Calculated properties

When HgI2Cl (No. 1) is calculated with r2SCAN+rVV10, the conduction-band effective mass is 1.40 m_0.

We ran r²SCAN on Ba6Au5 (No. 71) and found that its stiffness matrix element C11 is 47.7 GPa, its stiffness matrix element C12 is 18.6 GPa, its stiffness matrix element C13 is 25.6 GPa, its stiffness matrix element C22 is 53.6 GPa, its stiffness matrix element C23 is 18.8 GPa and its stiffness matrix element C33 is 47.5 GPa.

When C14H13N3O3 (No. 9) is calculated with HSE, the calculated minimum direct band gap is 2.67 eV and the calculated electronic band gap Eg with SOC included is 2.64 eV.

We ran LDA on a neutral selenium vacancy (V_{Se}) (next to 3 Mo) in TiMo3Se2Te6 (No. 156) (36-atom cell) and found that its electronic DOS in a window of about ±0.4 eV centered on the Fermi energy is 0.423 states/eV per atom.